{"compound": "caesium aluminate(111) surface", "space_group": "Fd3̄m", "method": "r2SCAN+rVV10", "surface ionization energy [eV]": 3.1}
{"compound": "La₃CuO₂S₃(100) surface", "space_group": "Pnma", "system": "S termination above LaO, from the bulk band edges", "method": "hybrid DFT (HSE06)", "surface ionization energy [eV]": 5.2}
{"compound": "SrY₂Te₄(111) surface", "space_group": "P2/m", "method": "r2SCAN+rVV10", "surface ionization energy [eV]": 5.2}
{"compound": "CsGeBiBr₆(112̄0) surface", "space_group": "P312", "system": "film 3.6 angstroms in thickness", "method": "HSE12s", "surface ionization energy [eV]": 6.7}
{"compound": "MgSn₅Te₆(101̄) surface", "space_group": "C2/m", "system": "Te termination above MgSn₅Te₄, from the bulk band edges", "method": "hybrid DFT (HSE06)", "surface ionization energy [eV]": 4.0}
{"compound": "Pb₂PtHfSn₂O₁₂(010) surface", "space_group": "P2/c", "method": "DFT (r2SCAN)", "surface ionization energy [eV]": 6.8}
{"compound": "KNaZnO₂(001) surface", "space_group": "C2/c", "system": "film 6.7 angstroms in thickness", "method": "r2SCAN+rVV10", "surface ionization energy [eV]": 4.0}
{"compound": "In₃CrF₆(011̄2) surface", "space_group": "R3̄", "system": "In termination above F, from the bulk band edges", "method": "hybrid DFT (HSE06)", "surface ionization energy [eV]": 5.0}
{"compound": "mercuric cyanamide(010) surface", "space_group": "P2₁/c", "system": "CN₂ termination above Hg, from the bulk band edges", "method": "hybrid DFT (HSE06)", "surface ionization energy [eV]": 7.3}
{"compound": "La₃PAs₂(100) surface", "space_group": "Immm", "system": "film 8.6 angstroms in thickness", "method": "BEEF-vdW", "surface ionization energy [eV]": 3.8}
{"compound": "MgHg₂Te₃(010) surface", "space_group": "Cc", "system": "MgHgTe₂ termination above Hg₂Te₂, from the bulk band edges", "method": "r2SCAN+rVV10", "surface ionization energy [eV]": 5.3}
{"compound": "Sc₂SnSb₂S₈(001) surface", "space_group": "C2/m", "method": "r2SCAN+rVV10", "surface ionization energy [eV]": 5.4}
{"compound": "BeCdSe₂(010) surface", "space_group": "Pmc2₁", "system": "film 20.9 angstroms in thickness", "method": "SCAN+rVV10", "surface ionization energy [eV]": 5.7}
{"compound": "CsLuCdTe₃(010) surface", "space_group": "Cmcm", "system": "a half layer of Cs termination above 2 Te, from the bulk band edges", "method": "hybrid DFT (HSE06)", "surface ionization energy [eV]": 2.9}
{"compound": "Co₃MoN₄(010) surface", "space_group": "Pmn2₁", "method": "DFT (r2SCAN)", "surface ionization energy [eV]": 4.9}
{"compound": "Sn3Se3S", "system": "neutral Sn vacancy (next to 1 S and 3 Se) in a sheet, 28-atom cell", "method": "DFT (r2SCAN)", "remark": "doubtful", "ionization energy [eV]": 5.1}
{"compound": "AuIn₃O₆(110) surface", "space_group": "P1̄", "method": "DFT (r2SCAN)", "surface ionization energy [eV]": 6.5}
{"compound": "CsAlTiO₄(110) surface", "space_group": "F4̄3m", "method": "DFT (r2SCAN)", "surface ionization energy [eV]": 5.8}
{"compound": "chalcopyrite copper aluminum selenide(101) surface", "system": "Cu termination above Se and Cu, from the bulk band edges", "method": "DFT (r2SCAN)", "surface ionization energy [eV]": 5.2}
{"compound": "calcite calcium carbonate(101̄1) surface", "space_group": "R3̄c", "system": "a half layer of CaO₂ termination above CO, from the bulk band edges", "method": "DFT (r2SCAN)", "surface ionization energy [eV]": 6.4}
{"compound": "magnesium pyrovanadate(011) surface", "space_group": "C2/c", "method": "DFT (r2SCAN)", "surface ionization energy [eV]": 8.1}
{"compound": "Ca₂Ru₂O₇(110) surface", "space_group": "Fd3̄m", "method": "DFT (r2SCAN)", "surface ionization energy [eV]": 5.1}
{"compound": "PbIn2S4", "space_group": "Pnma", "system": "(100) surface, ending in S over In, from the bulk band edges", "method": "hybrid DFT (HSE06)", "surface ionization energy [eV]": 7.0}
{"compound": "Tb(CN₂)F(010) surface", "space_group": "Cmcm", "method": "DFT (r2SCAN)", "remark": "4f levels left out", "surface ionization energy [eV]": 6.5}